[r2SCAN+rVV10 shifted to the HSE06 gap] MgBr2·6H2O [No. 12]: refractive index nb at 589 nm = 1.57, n(589 nm) at 13° from c = 1.59, RI at 589 nm (vibration direction 16° from a) = 1.61
[r²SCAN] ZnGe(SO4)3 [No. 161]: principal EFG component Vzz at the Zn site = -1.42 ×10²¹ V/m², ηQ(Zn) = 0.00, abs(CQ) for Zn = 4.18 MHz, highest zero-field quadrupole resonance frequency of the Zn nuclei = 1.25 MHz, principal EFG component Vzz at the Ge site = -0.94 ×10²¹ V/m², ηQ(Ge) = 0.00
[r2SCAN with HSE06 band edges] Cu2MgSiSeS3 [No. 8], fluorine at the selenium position: ε(1+/1−) − Ev = 1.68 eV, Ec − ε(1+/1−) = 1.01 eV
[r2SCAN+rVV10 shifted to the HSE06 gap] K3La3US8 [R-3m]: refractive index for 589 nm light polarised normal to the c axis = 2.19, real part of the refractive index for E ∥ c at 589 nm = 1.98
[r²SCAN] ZnInGeN3 [P21]: net magnetization = 0.00 μ_B/atom
[PBEsol] Co2Ge [No. 62], +0.8% axial strain in the [010] direction: DOS near EF (about ±0.4 eV) = 1.069 states/eV per atom, spin polarization ratio near the Fermi energy = -25.20 %, maximum spin magnetic moment on a single atom = 0.684 μ_B, energy relative to the unstrained structure = 0.428 meV per atom, stress along the uniaxial loading direction (positive for tension) = 1.844 GPa
[r²SCAN] ordered NiSn0.5Ge0.5 [No. 57]: width of the energy range where the principal components of Re ε differ in sign = 0.11 eV, ⟨ε2^inter⟩ (800–2500 nm) = 28
[r2SCAN+SOC] Co2Ni8Ge [No. 12]: spin magnetization μ₀M = 0.80 T
[r²SCAN] Y4PtZn3 [No. 123]: formation energy = -0.62 eV per atom
[r²SCAN] Cu3Ni3Te8 [No. 166]: ρλ along the worst axis = 18.5 ×10⁻¹⁶ Ω m², current spin polarisation P = 24 %
[r2SCAN+rVV10] SiCl2 [No. 62]: electron effective mass along [010] = 0.16 m_0, conduction-band effective mass along a = 3.2 m_0, electron effective mass along [001] = 3.5 m_0
[r2SCAN+rVV10] a-Al0.51Si0.49O1.163N0.388 (remark: a learned potential made the glass): dens. = 2.849 g cm⁻³, E = 142 GPa, average cation coordination number = 4.20, average bond length = 1.751 angstrom, formation energy = -2.55 eV per atom
[r2SCAN+rVV10] YSbSe3 [No. 11]: Se a-axis RMS displacement at 298 K = 0.107 angstrom, rms displacement u_rms of Se along [010] at T = 298 K = 0.100 angstrom, Se c-axis RMS displacement at 298 K = 0.115 angstrom
[r²SCAN] Rh2InSi2 [No. 139]: bare conduction-electron plasma energy Ep = 5.14 eV, minimum principal-axis bare plasma energy ħω_p,min = 3.90 eV, lowest plasmon frequency = 17.94 eV, total solar absorptance of an opaque surface = 47 %, luminous transmittance T_lum for a 10 nm thin film = 34 %, width of the energy range where the principal components of Re ε differ in sign = 0.00 eV
[r2SCAN+rVV10] film of SrTiO3 (100) (Pm-3m) on AlInN2 (100) (Pmc21) [wurtzite (11-20)]: work of separation W_sep = 2.90 J/m^2, shortest nearest-neighbor distance across the interface = 1.97 angstrom, dipole potential step across the interface = 0.338 eV
[r2SCAN with HSE06 band edges] Os/Si (100) Schottky contact (remark: this method failed a lab check: a barrier's change between two nitrides or other such compounds on Si or Ge): electron barrier height = 0.526 eV, hole barrier height = 0.593 eV [expt.: Os on Si: Schottky barrier for electrons 0.7 eV (300 K, n-type, highest reported value)]
[HSE06+SOC] γ-Bi2Sn2O7, free carriers (electrons): Seebeck coefficient at 900 K and a carrier concentration of 1e+18 cm⁻³ = -609 μV K⁻¹, Seebeck coefficient at 900 K and a carrier concentration of 1e+19 cm⁻³ = -414 μV K⁻¹, Seebeck coefficient at 900 K and a carrier concentration of 1e+20 cm⁻³ = -237 μV K⁻¹, Seebeck coefficient at 900 K and a carrier concentration of 1e+21 cm⁻³ = -134 μV K⁻¹
[r²SCAN] ordered Hf0.25Zr0.25Ti0.5NbGe [No. 38], -1% axial strain in the [100] direction: DOS near EF (about ±0.4 eV) = 0.519 states/eV per atom, energy relative to the unstrained structure = 1.742 meV per atom, stress along the uniaxial loading direction (positive for tension) = -2.988 GPa
[r²SCAN] Ca2MgMn2P2O2 [No. 139]: computed Eg (direct) = 1.02 eV
[r2SCAN+U] LaBi3Fe4O12 [No. 6]: barrier height for polarisation switching, upper bound = 70.7 meV per atom, upper bound on the polar well depth = 70.7 meV per atom, upper limit of the intrinsic coercive field = 424 MV/cm, total-energy difference E(nonpolar reference) − E(polar) = 70.7 meV per atom
[PET-OMat-S (machine-learned potential)] Ba6NiCu [No. 163], gold at the nickel position, site fraction 1/4: substitution energy = -1.62 eV
[HSE06] Eu3NbO7 [No. 2]: computed Eg (direct) = 3.11 eV
[r²SCAN] Sr2GaO3Br [No. 129], at p = 9 GPa: hole conductivity effective mass (directional harmonic mean) = 1.460 m_0
[r²SCAN] CeNiRhSi2 [No. 129]: principal EFG component Vzz at the Ni site = -0.69 ×10²¹ V/m², ηQ(Ni) = 0.16, abs(CQ) for Ni = 2.71 MHz, highest zero-field quadrupole resonance frequency of the Ni nuclei = 1.36 MHz, principal EFG component Vzz at the Rh site = -1.36 ×10²¹ V/m², ηQ(Rh) = 0.24
[r²SCAN] MnNi2Cu [No. 119]: bare conduction-electron plasma energy Ep = 3.80 eV, minimum principal-axis bare plasma energy ħω_p,min = 3.00 eV, lowest plasmon frequency = 11.15 eV, Q_LSP (−ε′/ε″) at 633 nm = 0.31, total solar absorptance of an opaque surface = 35 %, luminous transmittance T_lum for a 10 nm thin film = 18 %
[r²SCAN] Ta3Nb4Pd [No. 47] (remark: metallic, and in good metals electrons carry most of the heat): bulk modulus divided by modulus of rigidity = 3.50, speed of sound (longitudinal) = 4.70 km/s, transverse sound velocity = 2.14 km/s, mean sound speed = 2.41 km/s, characteristic Debye temperature Θ = 276 K, minimum lattice thermal conductivity = 0.74 W/(m·K)
[r²SCAN] IrZn4 [No. 87]: Re(ε) at 633 nm = 1.4, imaginary part of the dielectric function at 633 nm = 22
[r²SCAN] C14 Mo2Co3Si: average spin moment per Co atom including induced moments = 0.73 μ_B
[SevenNet-0 (machine-learned potential)] NiPdAg4 [No. 47] (remark: without LO-TO splitting): highest Γ-point phonon frequency = 186 cm-1
[r²SCAN] NbP [R3m], on the lattice of ZrP: resistivity–mean free path product in the basal plane = 11.09 10⁻¹⁶ Ω m², ρλ product along [001] = 7.832 10⁻¹⁶ Ω m²
[r²SCAN] Sc3CuZn2 [No. 123]: reflectivity (450 nm) = 43 %, reflectivity (550 nm) = 44 %, reflectivity (633 nm) = 46 %, reflectivity (650 nm) = 46 %
[r²SCAN] KLa2TaO6 [No. 12], for T = 300 K: κL = 3.8 W/(m·K), isotopically pure lattice thermal conductivity = 3.8 W/(m·K), κph with boundary scattering for 100 nm grains = 2.7 W/(m·K), lattice thermal diffusivity αL = 1.8 mm²/s, volumetric heat capacity at constant volume = 2.14 MJ/(m³ K), Cv-weighted anharmonic phonon linewidth as % of frequency = 2.4